Computed values

Cs2LiMo3F12 (space group R-3m) | r²SCAN+U shifted to the HSE06 gap | lowest photon energy with direct absorption coefficient α_dir ≥ 1 μm⁻¹: 4.40 eV | theoretical absorption edge offset above Eg: 0.89 eV | lowest photon energy with direct absorption coefficient α_dir ≥ 10 μm⁻¹: 7.51 eV | α_direct at λ = 589 nm: 0.00 per μm | limiting efficiency of a 0.5-micrometre-thick solar cell based on the direct absorption spectrum: 0.0 %
NaBa3Pu2O9 (space group Cm) | r²SCAN shifted to the HSE06 gap | theoretical absorption edge offset above Eg: 0.08 eV | lowest photon energy with direct absorption coefficient α_dir ≥ 10 μm⁻¹: 2.73 eV | α_direct at λ = 589 nm: 0.00 per μm | limiting efficiency of a 0.5-micrometre-thick solar cell based on the direct absorption spectrum: 9.1 %
Na4CeNp3N8 (space group R-3m) | DFT (r2SCAN) | formation enthalpy: -1.12 eV/atom
Bi2GeTe4 (space group R-3m) | Meep, on r²SCAN+rVV10 with the gap of HSE06 | wire-grid polarisation extinction ratio for 193 nm light: 8.2 dB | wire-grid transmittance T at λ = 193 nm: 22 %